Simulation summary

When carbon ditelluride in P42/mnm is calculated with rev-vdW-DF2, the conventional cell volume is 210.4 Å³ and the number of formula units Z is 2.
When Zr2O in Pnnm is calculated with r²SCAN, the unit-cell volume is 95.32 Å³ and the number of atoms in the cell is 6.
When CaRh2B2 in Fddd is calculated with r²SCAN, the volume of the unit cell is 574.5 Å³ and the number of formula units Z is 8.
We ran CHGNet 0.3.0 (machine-learned potential) on LaSmRh4Si4 in Cmmm and found that its cell volume V (Z = 2) is 345.9 Å³ and its volume per atom is 17.30 Å³.